| Compound | Symmetry | Case | Functional | Strain along the (001) plane normal [%] |
|---|---|---|---|---|
| MoPt5Cu4 | P4/mmm | +1% biaxial strain in the (001) plane | r²SCAN | -1.520 |